Computed values

At the HSE level, BiPm3S8Tl4 (space group R-3m, No. 166) (remark: 4f levels left out) shows a calculated E_gap of 1.6 eV.
At the r²SCAN level, BaCuIrRh (space group R3m, No. 160) shows a bulk elastic modulus of 88 GPa.
At the r²SCAN level, BaO2Se2SrZn2 (space group P3m1, No. 156) shows a vibrational free energy at 50 K of 35 meV atom⁻¹, a vibrational free energy at 100 K of 31 meV atom⁻¹, a vibrational free energy at 200 K of 11 meV atom⁻¹, a vibrational free energy at 298 K of -19 meV atom⁻¹, a vibrational free energy at 600 K of -152 meV atom⁻¹ and a vibrational free energy at 1000 K of -388 meV atom⁻¹.
According to r²SCAN, Al4In2N3P3 (space group P3m1, No. 156) has a lowest zone-centre optic mode frequency (negative when imaginary) of 54.24 1/cm.